Calculated properties

CuScSnS$_4$ (#74) by r²SCAN → energy above the convex hull 3 meV/atom, crystal binding energy relative to isolated atoms 4.36 eV per atom, crystallographic density D$_x$ 4.14 g/cm^3, spin-orbit-corrected formation energy per atom -1.073 eV per atom
C$_{14}$H$_{12}$BrClOS (#1) by r2SCAN+rVV10 → energy above the convex hull 208 meV/atom, crystal binding energy relative to isolated atoms 4.88 eV per atom, crystallographic density D$_x$ 1.71 g/cm^3
Cs$_2$YGaCl$_6$ (#14) by r2SCAN+rVV10 → energy above the convex hull 62 meV/atom, crystal binding energy relative to isolated atoms 3.91 eV per atom, crystallographic density D$_x$ 3.25 g/cm^3
TbErW$_2$N$_6$ (#15) by r²SCAN (remark: 4f levels left out) → energy above the convex hull 0.0 meV/atom, crystallographic density D$_x$ 8.72 g/cm^3, spin-orbit-corrected formation energy per atom -1.214 eV per atom
RbNp2Cl7 (Cmmm) by r2SCAN+rVV10 → energy above the convex hull 92 meV/atom, crystal binding energy relative to isolated atoms 4.40 eV per atom, crystallographic density D$_x$ 4.11 g/cm^3, spin-orbit-corrected formation energy per atom -2.328 eV per atom
CuInSiSe$_4$ (#82) by r2SCAN+rVV10 → energy above the convex hull 0.0 meV/atom, crystal binding energy relative to isolated atoms 3.73 eV per atom, crystallographic density D$_x$ 5.03 g/cm^3
Ag$_7$VF$_{12}$ (#148) by r²SCAN → energy above the convex hull 31 meV/atom, crystal binding energy relative to isolated atoms 3.45 eV per atom, crystallographic density D$_x$ 5.71 g/cm^3
Fr$_2$NaCmI$_6$ (#225) by r2SCAN+rVV10 → energy above the convex hull 2 meV/atom, crystallographic density D$_x$ 5.37 g/cm^3, net magnetic moment 7 μB per formula unit, spin-orbit-corrected formation energy per atom -1.610 eV per atom
Bi$_6$SnSe$_{10}$ (#166) by r2SCAN+rVV10 → energy above the convex hull 4 meV/atom, crystal binding energy relative to isolated atoms 3.13 eV per atom, crystallographic density D$_x$ 7.34 g/cm^3, spin-orbit-corrected formation energy per atom -0.349 eV per atom
KLiHg$_2$Br$_6$ (#148) by r2SCAN+rVV10 → energy above the convex hull 59 meV/atom, crystal binding energy relative to isolated atoms 2.31 eV per atom, crystallographic density D$_x$ 4.90 g/cm^3, spin-orbit-corrected formation energy per atom -1.017 eV per atom
BiNi$_2$FeO$_6$ (#146) by r2SCAN+U → energy above the convex hull 26 meV/atom, crystallographic density D$_x$ 7.23 g/cm^3, spin-orbit-corrected formation energy per atom -1.221 eV per atom
Eu$_3$Ir$_2$H$_{12}$ (#164) by r²SCAN → energy above the convex hull 0.0 meV/atom, crystal binding energy relative to isolated atoms 3.53 eV per atom, crystallographic density D$_x$ 7.44 g/cm^3, spin-orbit-corrected formation energy per atom -0.654 eV per atom